DFT (PBEsol) run on Fe5Ir [P4/mmm] finished: current-weighted MFP at 300 K = 5.8 nm, conductivity spin polarization (σ_maj − σ_min)/(σ_maj + σ_min) = 64 %
DFT (PBEsol) run on Fe4Ge [I4/m] finished: current-weighted MFP at 300 K = 8.6 nm, conductivity spin polarization (σ_maj − σ_min)/(σ_maj + σ_min) = 73 %